DFT results

- Ti2PtS6 (C2/m), at 6 GPa: r2SCAN+D3(BJ) volume per atom 17.5 Å³ per atom
- monoclinic RbAg2Sc3Te6 (C2/m, no. 12): r2SCAN+rVV10 distance to the convex hull 11 meV/atom, cohesive energy per atom 4.02 eV per atom, density ρ 5.40 g/cm3, energy of formation including the spin-orbit interaction -1.107 eV per atom
- tetragonal CsBaPaO4 (I4mm, no. 107): r2SCAN meta-GGA electron density-of-states effective mass 18 m_e, electron effective density of states (Nc) at 300 K 1.9e+21 per cm³, energy separation to the next conduction band 0.14 eV, m_h 2.8 m_e, density of states effective mass of holes 4.8 m_e, effective DOS N_v (T = 300 K) 2.6e+20 per cm³
- cubic LiVPtZn (F-43m, no. 216): RPA@r2SCAN formation energy from the elements -0.41 eV per atom
- orthorhombic SrPdPtGa5 (Imm2, no. 44): r2SCAN meta-GGA average QTAIM charge of Sr 1.41 e, average QTAIM charge of Pd -1.02 e, average QTAIM charge of Pt -1.44 e, average QTAIM charge of Ga 0.21 e
- tetragonal Ti4CrC2N3 (I4mm, no. 107): MACE-MPA-0 (machine-learned potential) (remark: not the ground state) K_0 254 GPa
- monoclinic SmMoO4 (C2/c, no. 15): r2SCAN+U m_e* at 17° from the ab-plane normal 0.80 m_e, electron m* (∥ b) 1.3 m_e, conduction-band effective mass at 17° from the a axis 2.1 m_e
- K2O(111)/K2PdCl6(111): r2SCAN+rVV10 work of separation 0.687 J/m², shortest interatomic distance across the interface 2.96 Å, interface dipole barrier -3.77 eV
- monoclinic C10H7BrN2 (P21/c, no. 14): r2SCAN + SOC r²SCAN bandgap including SOC 3.32 eV
- Ca4BiSbO (I4mm): r2SCAN + SOC (remark: The undoped crystal's own electrons and holes change the coefficient by 10 μV/K or more up to 10¹⁸ per cm³ at 900 K, and the second set's often at heavier doping and lower temperature too. Those values hang on the gap, and on giving electrons and holes the same relaxation time. r2SCAN usually makes a gap too narrow. HSE06 gives these bands a gap of 1.09 eV) σ/τ (undoped, 600 K) 0.00079 ×10¹⁸ per Ω m s, σ/τ (undoped, 900 K) 0.023 ×10¹⁸ per Ω m s
- amorphous Si78Al12Ti10 oxide: HSE06 hybrid DFT (remark: a learned potential made the glass) theoretical band gap including tail states 4.915 eV
- tetragonal ScAu5Zn4 (P4/mmm, no. 123): r2SCAN meta-GGA absorption cross section per unit volume of a small sphere in water from 400 to 700 nm 19 μm²/μm³, absorption cross section per unit volume of a small sphere in water from 700 to 1350 nm 2.5 μm²/μm³
- tetragonal BaWO4, (001) surface plane, 9.4 Å film: HSE06@PBE theoretical lowest direct bandgap 6.335 eV
- orthorhombic CaGaO(BO3) (Ccc2, no. 37), at 600 K: r2SCAN meta-GGA upper cut-off frequency enclosing 50% of the integrated spectral thermal conductivity κ(ω) 51 cm^-1, upper cut-off frequency enclosing 90% of the integrated spectral thermal conductivity κ(ω) 181 cm^-1
- MgHf2Pd3 (P4/mmm): r2SCAN meta-GGA average QTAIM charge of Mg 1.56 e, average QTAIM charge of Hf 1.67 e, average QTAIM charge of Pd -1.63 e
- ScSe (P-6m2): r2SCAN meta-GGA net spin moment 0.44 μB per atom
- PbS(100)/cubic GeTe(100), coincidence cell 2: r2SCAN+rVV10 work of separation 0.455 J/m², shortest interatomic distance across the interface 2.48 Å, interface dipole barrier -0.571 eV
- rhombohedral Rb2ScGaBr6 (R-3, no. 148): r2SCAN + SOC energy separation of the spin-split valence bands 0.00 meV, spin-splitting parameter α of the valence band 0.00 eV Å, spin splitting Δ_CB 0.00 meV, coefficient α of the linear-in-k spin splitting in the conduction band 0.00 eV Å
- monoclinic Sr2TmTaO6 (P21/c, no. 14), (001) surface plane, terminated by 2 O over TmTa, from the bulk band edges: r2SCAN meta-GGA (remark: 4f levels left out) surface electron affinity (EA) 1.59 eV
- rhombohedral Cs3K2AuAs2 (R-3m, no. 166): PET-OMat-S (machine-learned potential) elastic constant C44 5.45 GPa, Voigt-Reuss-Hill Poisson ratio ν_VRH 0.291, longitudinal sound speed in the polycrystalline material 2.403 km s⁻¹, polycrystalline shear wave velocity 1.304 km s⁻¹, Debye temperature from elastic wave velocities 128.8 K
- hexagonal LaInSi (P63/mmc, no. 194): r2SCAN meta-GGA (remark: without LO-TO splitting) maximum zone-center phonon frequency (no LO-TO splitting) 313 cm^-1
- triclinic Co2Zr2TaN5 (P1, no. 1): r2SCAN meta-GGA formation energy from the elements -1.04 eV per atom
- monoclinic Na3Np2PuSe6 (C2/m, no. 12): r2SCAN+rVV10 magnetisation μ_0M 0.48 T
- tetragonal ZnIn2GeN4 (I-4, no. 82), O-for-N substitution: a hydrogen-like model (on r2SCAN+rVV10's band mass) (remark: a hydrogen-like estimate) dopant donor ionisation energy from the conduction-band edge 0.01 eV, trap depth of the deepest defect level, relative to the nearest band edge 0.01 eV
- tetragonal YNiIrSi2 (I-4m2, no. 119): r2SCAN meta-GGA modulus of rigidity 87.3 GPa, tensile modulus 222 GPa, Poisson's ratio 0.27, density ρ 8.39 g/cm3, bulk modulus −V(∂P/∂V) 161 GPa, Ranganathan–Ostoja-Starzewski anisotropy index 0.11
- tetragonal Sr6MgAg (I4/mmm, no. 139): r2SCAN meta-GGA modulus of rigidity 9.5 GPa, tensile modulus 23.7 GPa, Poisson's ratio 0.25, density ρ 3.07 g/cm3, bulk modulus −V(∂P/∂V) 15.8 GPa, Ranganathan–Ostoja-Starzewski anisotropy index 0.33
- tetragonal As2O5, Cu interstitial defect: r2SCAN with HSE06 band edges (remark: further charges may be stable) no. of unpaired e⁻ (charge +2) 1, no. of unpaired e⁻ (charge +1) 0.00
- triclinic C28H28P6 (P-1, no. 2): HSE06 hybrid DFT theoretical energy gap 3.88 eV
- monoclinic Au2HfTe3 (P21/m, no. 11): r2SCAN+rVV10 average QTAIM charge of Au -0.44 e, average QTAIM charge of Hf 1.81 e, average QTAIM charge of Te -0.31 e
- NaLaCoWO6 (P21): r2SCAN+U distance to the convex hull 0.0 meV/atom, density ρ 6.86 g/cm3
- tetragonal Y2Ir4CuP3 (P-4m2, no. 115), neutral vacancy on the Y sublattice, 40-atom cell: DFT (PBEsol) DOS within ~0.4 eV of E_F 0.345 states/eV per atom
- orthorhombic SnS (Pnma, no. 62), +2.4% uniaxial strain along [001]: RS-DDH theoretical energy gap 0.82 eV [experiment: unstrained SnS (orthorhombic, Pnma): band gap 1.09 eV (300 K)]